When LaPt4B4 (P42/n) is calculated with PBE, the ρ_calc is 12.68 g/cm3, the E_compound − E_competing phases is 76 meV atom⁻¹, the atomization energy per atom is 6.20 eV/atom and the total density of states (TDOS) at E_F is 0.28 per eV per atom.
We ran HSE06 on Sr₃Dy₂O₆ (R3̄c) and found that its ρ_calc is 6.46 g/cm3 and its E_compound − E_competing phases is 116 meV atom⁻¹.